Simulation summary

PET-OMAD-S (machine-learned potential) predicts that TlLuTe2 (R-3m, rhombohedral) has a lowest Γ-point phonon frequency excluding acoustic modes (imaginary reported as negative) of 44.36 cm-1, an average linear thermal expansion coefficient at 300 K of 14.10 ×10⁻⁶ K⁻¹, a linear thermal expansivity normal to the c-axis at 300 K of 16.22 ×10⁻⁶ K⁻¹, a CTE ∥ c at 300 K of 9.868 ×10⁻⁶ K⁻¹, a mean Gruneisen parameter ⟨γ⟩ (300 K) of 1.102 and a constant-pressure heat capacity at 300 K of 99.96 J/(mol K).

GGA-PBEsol predicts that BiIrS (P213, cubic) has a lowest Γ-point phonon frequency excluding acoustic modes (imaginary reported as negative) of 80.50 cm-1, an average linear thermal expansion coefficient at 300 K of 7.031 ×10⁻⁶ K⁻¹, a mean Gruneisen parameter ⟨γ⟩ (300 K) of 1.561, a constant-pressure heat capacity at 300 K of 69.66 J/(mol K) and a S at 298.15 K of 95.58 J/(mol K).